DFT results

Task: estimate the HSE06 with spin–orbit coupling result for conduction electrons in hexagonal Ba(ClO4)2·3H2O (P63/m).
Answer: 600 K Seebeck coefficient when doped to 1e+18 carriers per cubic centimeter -500 μV/K, 600 K Seebeck coefficient when doped to 1e+19 carriers per cubic centimeter -304 μV/K and 600 K Seebeck coefficient when doped to 1e+20 carriers per cubic centimeter -129 μV/K

Q: What does r²SCAN with spin–orbit coupling give for conduction electrons in tetragonal indium(I) fluoride (P4/nmm) (remark: The undoped crystal's own electrons and holes change the coefficient by 10 μV/K or more up to 10²⁰ per cm³ at 300 K, up to 10²¹ at 600 K and up to 10²¹ at 900 K, and the second set's often at heavier doping and lower temperature too. Those values hang on the overlap, and on giving electrons and holes the same relaxation time. r2SCAN can close a real gap. HSE06 gives these bands no gap)?
A: The 600 K Seebeck coefficient when doped to 1e+18 carriers per cubic centimeter is -14 μV/K, the 600 K Seebeck coefficient when doped to 1e+19 carriers per cubic centimeter is -15 μV/K, the 600 K Seebeck coefficient when doped to 1e+20 carriers per cubic centimeter is -15 μV/K and the 600 K Seebeck coefficient when doped to 1e+21 carriers per cubic centimeter is -17 μV/K.